First-principles data

At the r2SCAN level, InAl2As3 (Pmn21) shows an electron band mass of 0.15 m_e.